Calculations on AcCo2Ni3 (space group Pmma) with r²SCAN yield a cell volume V (Z = 2) of 181.1 Å³. Calculations on BiCdGaTe (space group R3m) with PBEsol yield a cell volume V (hexagonal axes, 12 atoms) of 394.8 Å³ and a volume per atom of 32.90 Å³. With r²SCAN+rVV10, we obtain for Pd5Tl3Se2 (space group I4/mmm) a cell volume V (Z = 2) of 406.4 Å³ and a volume per atom of 20.32 Å³. Calculations on PdS3Se3Ta2 (space group Cm) with PBE+D3(BJ) yield a cell volume V (18 atoms) of 360.1 Å³ and a volume per atom of 20.01 Å³. Calculations on Au4MnS4 (space group I-42m) with PBEsol yield a cell volume V (18 atoms) of 366.5 Å³ and a volume per atom of 20.36 Å³. With MACE-MPA-0 (machine-learned potential), we obtain for L11 CuNi a cell volume V (hexagonal axes) of 68.19 Å³ and a number of atoms in the cell of 6. With LDA, we obtain for Cu2Ga2SSe2Te (space group C2) a cell volume V of 340.6 Å³ and a number of atoms in the cell of 16. Calculations on spinel ZnGa2O4 (space group Fd-3m) with r²SCAN+rVV10 yield a cell volume V (Z = 8) of 573.4 Å³. With PBEsol, we obtain for AlGa2Sb3 (space group Cm) a cell volume V of 692.3 Å³ and a number of atoms in the cell of 24. With PBEsol, we obtain for Al2InP2Sb (space group Cm) a cell volume V of 295.5 Å³, a number of atoms in the cell of 12 and a volume per atom of 24.62 Å³. With r²SCAN, we obtain for Si4Ta3Zr2 (space group Pnma) a cell volume V of 594.4 Å³ and a number of atoms in the cell of 36. With rev-vdW-DF2, we obtain for LiAg3 (space group Pm-3m) a cell volume V (Z = 1) of 67.25 Å³. Calculations on rock-salt CSi with LDA yield a cell volume V of 64.97 Å³ and a number of formula units Z of 4. Calculations on CoGePtSi (space group P4mm) with HSE06 (remark: doubtful: a missing or small moment may come from starting with too little spin, or none) yield a cell volume V of 53.44 Å³ and a number of formula units Z of 1. With HSE06, we obtain for NaSeTeZr (space group R3m) a cell volume V (hexagonal axes) of 299.9 Å³ and a number of formula units Z of 3. With LDA, we obtain for Rb2NaLiBr4 (space group P4mm) a cell volume V of 243.8 Å³, a number of formula units Z of 1 and a volume per atom of 30.48 Å³.